DFT results

crystal; space group; theory; net magnetization [Bohr magnetons per atom]
Sb1 Ta1 Ti2; Ama2; r2SCAN+rVV10; 0.4